Simulation summary

vdW-DF3-opt2 run on rock salt potassium fluoride finished: volume of the unit cell (Z = 4) = 149.8 Å³
r2SCAN meta-GGA run on Ti8N in P-3m1 finished: volume of the conventional unit cell (Z = 1) = 142.7 Å³
DFT (PBEsol) run on zinc oxide (ZnO) in R3m finished: unit cell volume (hexagonal axes, Z = 15) = 353.1 Å³
DFT (PBEsol) run on VZn3 in Pm-3m finished: unit cell volume = 53.39 Å³, number of atoms in the cell = 4, volume per atom = 13.35 Å³